DFT results

crystal, space group, case, method, remark, result, measured
Ti5Sn3/Ga2AsP(110) interface, -, -, r²SCAN with HSE06 band edges, this method failed its lab check, n-type SBH 0.94 eV; p-type SBH 0.87 eV, -
amorphous Ga8Ge11Se81, -, -, r²SCAN with HSE06's shift, a learned potential made the glass, n (λ = 1550 nm) 2.589, -
LiZnAlF6, P-31c, -, r²SCAN, -, CBM effective mass 0.63 m_0, -
TiCoRuZn, F-43m, -, r²SCAN, -, L* value 78; color coordinate a* -1; CIE b* -1; CIELAB chroma C* 2, -
K2TaO3F, I4mm, -, r²SCAN, -, distance to the convex hull 4 meV atom⁻¹; E_coh 5.65 eV/atom; volumetric mass density 5.07 g/cm³; formation energy per atom including spin-orbit coupling -2.922 eV/atom, -
Cu8Sb, I4/mmm, -, r²SCAN, -, elastic shear modulus 40.8 GPa; elastic modulus 112 GPa; Poisson coefficient 0.37; volumetric mass density 9.16 g/cm³; bulk modulus of elasticity 141 GPa; universal anisotropy factor A_U 1.7, -
C4H12ORe, C2/c, -, r²SCAN+rVV10, -, C46 -0.3 GPa, -
Y2Ni2Ag, P4/mbm, -, r²SCAN, -, bulk elastic modulus 86 GPa, -
LiScSi2O6 pyroxene, C2/c, "neutral O vacancy (V_O), O-rich", r²SCAN, -, E_form 5.92 eV, -
Hf2TiCu, P4/mmm, -, r²SCAN, -, Fermi-level DOS including spin-orbit effects 0.66 per eV per atom; SOC-corrected cohesive energy 5.21 eV/atom, -
AuGaSe2, Cc, -, r²SCAN+rVV10, -, mean Bader atomic volume of gold 25.2 Å³; mean Bader atomic volume of gallium 14.0 Å³; mean Bader atomic volume of selenium 27.9 Å³, -
ScHO, F-43m, -, r²SCAN, -, mean atomic volume 9.8 Å³ per atom, -
EuAg2SiSe4, I222, -, HSE06, -, theoretical E_g (direct) 0.87 eV, -
TlAg(SO4)2, C2/m, -, r²SCAN, -, S–O nearest-neighbor distance 1.44 Å; Tl–O nearest-neighbor distance 2.24 Å; Ag–O nearest-neighbor distance 2.39 Å, -
chalcopyrite cadmium germanium diarsenide, -, "interchange of one As atom and one Ge atom, charge: 0", r²SCAN+rVV10, -, formation energy of a close antisite pair 1.31 eV, -
ZnBeTe2, I-42d, -, r²SCAN+rVV10, -, volumetric mass density 5.46 g/cm³; E_hull (compound itself excluded from the hull) 6 meV atom⁻¹; E_coh 3.14 eV/atom, -
C15H13BrO5S, P-1, -, r²SCAN+rVV10, -, theoretical E_g (direct) 2.60 eV, -
niobium digermanide, I4/mmm, on the lattice of VGe2, HISS+SOC, -, lowest q = 0 optical phonon frequency ν_opt (minus sign if imaginary) 213.5 cm^-1, -
γ-TaNO, -, -2.4% biaxial strain in the (001) plane, AM05, -, "strain energy 23.69 meV atom⁻¹; average in-plane normal stress (+ tensile, − compressive) -11.79 GPa", -
Sr2GaGeP, P21/m, -, r²SCAN+rVV10, -, mean Bader atomic volume of strontium 21.0 Å³; mean Bader atomic volume of gallium 23.1 Å³; mean Bader atomic volume of germanium 41.0 Å³; mean Bader atomic volume of phosphorus 34.3 Å³, -
Ba5Ge2N6, C2/c, -, r²SCAN, -, mean net atomic charge of Ba from Bader analysis 1.38 e; mean net atomic charge of Ge from Bader analysis 1.80 e; mean net atomic charge of N from Bader analysis -1.75 e, -
face-centered cubic Al(111) on an orthorhombic Gd3GaO6(110) substrate, -, -, r²SCAN+rVV10, -, minimum distance across the interface d_min 1.89 Å; interface dipole 2.09 eV, -
NbSbO4, Pc, -, "r²SCANh, of the electrons alone, at long wavelengths", -, birefringence 0.184; refractive index 2.331, "NbSbO4 (stibiocolumbite, Pna21): refractive index 2.419 (at 589 nm, middle principal value, natural mineral, may contain Ta)"
Rh2NiInC, P4/mmm, -, r²SCAN, -, cell parameter a 4.074 Å; unit-cell parameter c 3.886 Å, -
Zr2TiO6, P42/mnm, -, r²SCAN, -, mean Zr on-site force constant 312 N/m; mean Ti on-site force constant 275 N/m; mean O on-site force constant 194 N/m, -
BaHf2O5, C2/m, "Hf vacancy (V_Hf), site 4i at 0.29 0 0.13, in the growth that favours it most", r²SCAN with HSE06 band edges, -, charge-state +2 formation energy (E_F at the VB maximum) 5.33 eV; charge-state -1 formation energy (E_F at the VB maximum) 4.87 eV; charge-state -3 formation energy (E_F at the VB maximum) 8.21 eV; charge-state -4 formation energy (E_F at the VB maximum) 9.78 eV, -
MnPd15Sn4, P4/mmm, -, r²SCAN, -, theoretical E_gap with SO coupling 0.00 eV, -
LiCd2InSe4, Cm, -, r²SCAN+rVV10, -, mean Bader atomic volume of lithium 3.8 Å³; mean Bader atomic volume of cadmium 21.8 Å³; mean Bader atomic volume of indium 21.3 Å³; mean Bader atomic volume of selenium 37.1 Å³, -
Ti6IrSn2, P-62m, -, r²SCAN, -, Fermi-level DOS including spin-orbit effects 0.50 per eV per atom, -
cubic YIr2(111) on a tetragonal GeO2(101) substrate, -, -, r²SCAN+rVV10, -, minimum distance across the interface d_min 2.14 Å; interface dipole -1.85 eV, -
BaB2O3F2, P31m, on the lattice of PbB2O3F2, r²SCAN+rVV10, -, directionally averaged hole effective mass (harmonic mean) 1.877 m_0, -
HfTiAl2, P4/mmm, +4.5% shear strain between [001] and [110], PET-MAD-S 1.6 (machine-learned potential), without LO-TO splitting, highest optical phonon frequency at Γ 335 cm^-1, -